Calculated properties

[r²SCAN] Cu6MgGe (space group Cmmm), Cmmm order: DOS near E_F (about ±0.4 eV) = 0.245 states/eV per atom, energy relative to the P4/mmm ordering = 7.961 meV atom⁻¹
[vdW-DF] monoclinic Pt3CuAl8 (space group C2/m), lead replacing platinum (Pb(Pt)) (site 2 of 2), 1 in every 9 substituted: DOS near E_F (about ±0.4 eV) = 0.350 states/eV per atom
[r²SCAN] tetragonal NiCu5Al2 (space group P4/mmm), neutral aluminum vacancy (V(Al)) (next to 8 Cu and 4 Ni), supercell size: 32 atoms: DOS near E_F (about ±0.4 eV) = 0.371 states/eV per atom
[SOGGA] monoclinic Ni3PdPt4Ga4 (space group Cm): DOS near E_F (about ±0.4 eV) = 0.595 states/eV per atom
[vdW-DF-cx] tetragonal Zr6Co4AgAu (space group I4/mmm): DOS near E_F (about ±0.4 eV) = 1.135 states/eV per atom
[GGA-PBEsol] Zr9Mo4O3 (space group P63/mmc): DOS near E_F (about ±0.4 eV) = 0.697 states/eV per atom
[GGA-PBEsol] Th3Pt4 (space group R-3), neutral Pt vacancy (site 2 of 3), 28-atom cell: DOS near E_F (about ±0.4 eV) = 0.666 states/eV per atom
[GGA-PBEsol] monoclinic La6SiP2S3 (space group C2/m), neutral phosphorus vacancy (V(P)), supercell size: 36 atoms (remark: doubtful: it relaxed to a cell whose proportions differ from the given one's by over 8%): DOS near E_F (about ±0.4 eV) = 0.446 states/eV per atom
[HSE] orthorhombic Sc2Pt4AlGe (space group Amm2): DOS near E_F (about ±0.4 eV) = 0.226 states/eV per atom
[HSE03] rhombohedral Pd3CuSe6 (space group R3), sulfur replacing selenium (S(Se)) (site 1 of 2), 1 in every 24 substituted: DOS near E_F (about ±0.4 eV) = 0.345 states/eV per atom
[r²SCAN] Ti3Co2Ni (space group C2/c), -2.25% uniaxial strain along [001], other dimensions held: DOS near E_F (about ±0.4 eV) = 0.597 states/eV per atom, energy difference ΔE with respect to the unstrained lattice = 7.390 meV atom⁻¹, uniaxial stress (+ tensile, − compressive) = -7.320 GPa
[r²SCAN+SOC] rhombohedral Ti6NbMoC4 (space group R3m), neutral titanium vacancy (V(Ti)) (site 1 of 2), supercell size: 24 atoms: DOS near E_F (about ±0.4 eV) = 0.603 states/eV per atom
[r²SCAN] PdCu2Au4 (space group P4/mmm): DOS near E_F (about ±0.4 eV) = 0.269 states/eV per atom
[r²SCAN] tetragonal SrAgIn2Sn (space group I4mm): DOS near E_F (about ±0.4 eV) = 0.228 states/eV per atom
[GGA-PBEsol] tetragonal Fe2InS2 (space group I4/mmm): DOS near E_F (about ±0.4 eV) = 0.423 states/eV per atom
[BEEF-vdW] tetragonal SrMo2SiGeC (space group P4mm): DOS near E_F (about ±0.4 eV) = 0.492 states/eV per atom, enthalpy of mixing ΔH_mix from the P4/mmm end members SrMo2Si2C and SrMo2Ge2C = -3.265 meV atom⁻¹
[AM05] Ta2AlC MAX phase: DOS near E_F (about ±0.4 eV) = 0.312 states/eV per atom
[HSE] tetragonal LaRuSn3 (space group I4mm), indium replacing tin (In(Sn)) (6-fold site), 1 in every 15 substituted: DOS near E_F (about ±0.4 eV) = 0.344 states/eV per atom
[SOGGA11] orthorhombic Pd6In3Ti2Ga (space group Cmmm): DOS near E_F (about ±0.4 eV) = 0.510 states/eV per atom
[optB88-vdW] monoclinic Y3Zn4Al7 (space group C2/m), mercury replacing zinc (Hg(Zn)) (9-fold site), 1 in every 12 substituted: DOS near E_F (about ±0.4 eV) = 0.371 states/eV per atom
[GGA-PBEsol] IrSn2 (space group Fm-3m), Mn substituting for Sn, 1 in 16: DOS near E_F (about ±0.4 eV) = 0.470 states/eV per atom, DOS spin polarization near E_F = 3.66 %, cell spin magnetic moment = 3.336 μ_B, maximum spin magnetic moment on a single atom = 3.679 μ_B
[vdW-DF3-opt1] tetragonal La2Y4SnSiC2 (space group I4/mmm): DOS near E_F (about ±0.4 eV) = 0.469 states/eV per atom
[HISS] tetragonal Sr2SnGe2 (space group P4/mbm), neutral tin antisite on the germanium site (Sn(Ge)), supercell size: 30 atoms: DOS near E_F (about ±0.4 eV) = 0.343 states/eV per atom
[GGA-PBEsol] monoclinic MnCoFe6Pd2Ni2 (space group Pm), superlattice with 2/2 periodicity (remark: doubtful): DOS near E_F (about ±0.4 eV) = 0.990 states/eV per atom, DOS spin polarization near E_F = -22.38 %, maximum spin magnetic moment on a single atom = 2.720 μ_B